DFT results

We ran DFT-HSE06 on triclinic C14H10BrN3O3 (space group P1, triclinic) and found that its theoretical smallest direct gap is 3.20 eV and its theoretical band gap with SOC is 3.05 eV.

We ran r2SCAN+rVV10 on 1L-GaS in contact with Y (0001) (remark: the sheet didn't stay whole) and found that its unrelaxed work of separation W_sep is 5.330 J/m^2, its vertical separation dz at the interface is 1.80 angstrom, its contact work function is 3.435 eV and its vacuum level shift on adding the 2D layer is 2.157 eV.

When amorphous Si3B2 (ρ = 1.956 g/cm³) is calculated with r2SCAN+rVV10 (remark: a learned potential made the glass), the harmonic phonon specific heat at 500 K is 1.03 J g⁻¹ K⁻¹ and the harmonic phonon specific heat at 600 K is 1.07 J g⁻¹ K⁻¹.

When the cubic LaB6 (111)/L12 ThRh3 (111) interface is calculated with r2SCAN+rVV10, the interface separation energy is 4.31 J/m^2, the shortest interfacial contact distance is 2.24 angstrom and the contact potential difference Φ(LaB6) − Φ(ThRh3) is 0.00468 eV.

We ran DFT-r2SCAN on tetragonal KIF4 (space group I4/mcm, tetragonal) and found that its Bader partial charge averaged over K sites is 0.92 e, its Bader partial charge averaged over I sites is 1.91 e and its Bader partial charge averaged over F sites is -0.71 e.

We ran DFT-r2SCAN on alpha-YSF (at 600 K) and found that its phonon frequency at 50% of cumulative κ_lat (grain size 100 nm) is 105 cm^-1 and its phonon frequency at 90% of cumulative κ_lat (grain size 100 nm) is 255 cm^-1.

When V_Sr[0] in monoclinic RuCoSr3O6 (space group C2/c, monoclinic) (site 4e at 0 0.11 0.25, Sr-rich) is calculated with r2SCAN+U, the ΔM_tot is 0.1 μ_B.

When trigonal CeLiCsBr6 (space group P-31c, trigonal) is calculated with r2SCAN+rVV10, the band center ε_4p − E_VBM of occupied Br states is -0.94 eV.

We ran DFT-r2SCAN on monoclinic Pt4IrRh3 (space group C2/m, monoclinic) and found that its reflectance at a wavelength of 450 nm is 76 %, its reflectance at a wavelength of 550 nm is 81 %, its reflectance at a wavelength of 633 nm is 82 % and its reflectance at a wavelength of 650 nm is 83 %.

When the (0001) face of trigonal CeCs2Cl6 (space group P-3m1, trigonal) (6.0 Å film) is calculated with DFT (LDA) (remark: doubtful: it includes the strain energy of another functional's geometry), the E_surf is 0.10 J/m^2.

When Cl_O in amorphous WO (atomic ratio W:O = 25:75) is calculated with DFT-HSE06 (remark: this method failed its lab check; a learned potential made the glass), the SD of the (+1/0) level above EV over sites is 0.17 eV.

When the a-Ta0.6Ge0.4O1.67N0.42/4H-SiC insulator-semiconductor interface is calculated with r2SCAN with hybrid band edges (remark: a learned potential made the glass; this method failed a lab check: barrier for electrons), the conduction band offset (Ta0.6Ge0.4O1.67N0.42 relative to 4H-SiC) is 0.0800 eV.

When TaW7 (space group P4/mmm) is calculated with DFT-r2SCAN, the small-sphere absorption in water over the 400–700 nm range is 11 μm²/μm³ and the small-sphere absorption in water over the 700–1350 nm range is 4.6 μm²/μm³.

We ran HSE06 + spin-orbit coupling on the Al0.5Ga0.5N/Al0.6875Ga0.3125N heterojunction, (0001) orientation, at the in-plane lattice constant of GaN and found that its conduction band offset (Al0.6875Ga0.3125N relative to Al0.5Ga0.5N) is 0.252 eV, its theoretical band gap of Al0.5Ga0.5N is 4.121 eV and its theoretical band gap of Al0.6875Ga0.3125N is 4.447 eV.

We ran r2SCAN+rVV10 on orthorhombic PtAt2Br2 (space group Cmmm, orthorhombic) and found that its distance to the convex hull is 0.0 meV atom⁻¹, its density is 8.22 g/cm³, its spin-orbit-corrected formation energy per atom is -0.252 eV atom⁻¹ and its DOS at EF with SOC is 0.05 per eV per atom.

We ran r2SCAN+rVV10 on tetragonal Ta4SeS (space group P4mm, tetragonal) and found that its plasma energy ħω_p is 2.68 eV, its vF,rms is 2.79 ×10⁵ m/s, its ρλ is 22.2 ×10⁻¹⁶ Ω m², its lowest plasma frequency ωp is 2.05 eV, its maximum plasma frequency is 2.94 eV and its ρλ product along the best axis is 18.4 ×10⁻¹⁶ Ω m².

When orthorhombic Cu2Ba3O5 (space group Immm, orthorhombic) is calculated with r2SCAN+U, the shear modulus is 47 GPa and the Young's modulus is 121 GPa.

We ran DFT-r2SCAN on monoclinic Ga21Ni10Dy4 (space group C2/m, monoclinic) and found that its plasma energy ħω_p is 3.64 eV, its vF,rms is 5.21 ×10⁵ m/s, its ρλ is 20.5 ×10⁻¹⁶ Ω m², its lowest plasma frequency ωp is 1.76 eV, its maximum plasma frequency is 5.55 eV and its ρλ product along the best axis is 9.27 ×10⁻¹⁶ Ω m².

We ran r2SCAN+rVV10 with HSE06 band edges on the pyrochlore La2Sn2O7 (100)/cubic AlP (100) heterointerface and found that its valence band offset (La2Sn2O7 relative to AlP) is -2.83 eV and its conduction band offset (La2Sn2O7 relative to AlP) is -0.651 eV.

We ran r2SCAN+rVV10 on triclinic C22H16CuN10O6 (space group P-1, triclinic) and found that its distance to the convex hull is 400 meV atom⁻¹, its cohesive energy is 5.04 eV atom⁻¹ and its density is 1.82 g/cm³.

We ran DFT-r2SCAN on orthorhombic ZnAg2Mg6 (space group Immm, orthorhombic) and found that its reflectance at a wavelength of 450 nm is 85 %, its reflectance at a wavelength of 550 nm is 85 %, its reflectance at a wavelength of 633 nm is 84 % and its reflectance at a wavelength of 650 nm is 83 %.

When orthorhombic W3Nb13 (space group Amm2, orthorhombic) is calculated with DFT-r2SCAN, the imaginary part of the interband dielectric function at 3 eV is 20 and the imaginary part of the interband dielectric function at 5 eV is 25.

We ran DFT-r2SCAN on tetragonal AgPd2Mg (space group P4/mmm, tetragonal) and found that its Mg-site Vzz is -0.48 ×10²¹ V/m², its ηQ(Mg) is 0.00, its size of the Mg NMR quadrupolar coupling CQ is 2.33 MHz, its highest-frequency Mg NQR line is 0.700 MHz, its Pd-site Vzz is -6.34 ×10²¹ V/m² and its ηQ(Pd) is 0.57.

We ran DFT-r2SCAN on tetragonal HfAuN (space group I4/mmm, tetragonal) and found that its unscreened Drude plasma energy is 4.39 eV, its minimum Drude plasma frequency over polarization directions is 2.19 eV, its position of the lowest plasmon resonance is 13.52 eV, its plasmonic FOM (−Re ε/Im ε) at 633 nm is 0.11 and its fraction of incident sunlight absorbed by an opaque specimen is 52 %.

We ran DFT-r2SCAN on tetragonal CrAlSbO6 (space group P-42_1m, tetragonal) and found that its shear modulus is 130 GPa and its Young's modulus is 328 GPa.

We ran DFT-r2SCAN on monoclinic NpPdAgO6 (space group C2/c, monoclinic) and found that its size of the spin moment per silver atom with spin-orbit interaction included is 0.04 μ_B, its size of the spin moment per neptunium atom with spin-orbit interaction included is 0.92 μ_B and its total spin moment (SOC included) is 1.06 μB per formula unit.

When orthorhombic PtNa2Te2 (space group Cmc2_1, orthorhombic) is calculated with r2SCAN+rVV10, the heat of formation is -0.79 eV atom⁻¹.

When orthorhombic NiCoAu2Ca2P4 (space group C222, orthorhombic) is calculated with DFT-HSE06, the DOS within ~0.2 eV of EF is 0.141 states/eV per atom, the degree of spin polarisation around EF is 18.10 % and the largest atomic spin magnetic moment is 1.871 μ_B.

We ran PBEsol + spin-orbit coupling on tetragonal PtBaGe3 (space group I4mm, tetragonal) and found that its Drude plasma frequency is 4.4 eV, its root mean square electron velocity on the Fermi surface is 0.72 ×10⁶ m/s, its ħω_ln is 14 meV, its Allen–Dynes root-mean-square phonon frequency ω2 is 17 meV, its λ⟨ω²⟩ is 98 meV² and its λ-weighted median phonon energy is 16 meV.

When hole-type charge carriers in tetragonal Ca4Sb2S (space group I-42d, tetragonal) is calculated with r2SCAN + spin-orbit coupling, the maximum PF/τ at room temperature is 3.4 ×10¹⁰ W/(m K² s), the maximum PF/τ at 600 K is 11 ×10¹⁰ W/(m K² s) and the maximum PF/τ at 900 K is 17 ×10¹⁰ W/(m K² s).

When cubic BiPtHf6 (space group Pm-3, cubic) is calculated with DFT-r2SCAN, the Hf 5d projected DOS at the Fermi level (states/eV per Hf atom) is 0.72, the Pt 5d projected DOS at the Fermi level (states/eV per Pt atom) is 0.13, the Bi 6s projected DOS at the Fermi level (states/eV per Bi atom) is 0.019 and the Bi 6p projected DOS at the Fermi level (states/eV per Bi atom) is 0.14.

We ran DFT-HSE06 on LaCuSb (space group P63/mmc) (on the lattice of LaAuSb) and found that its DOS within ~0.4 eV of EF is 0.097 states/eV per atom.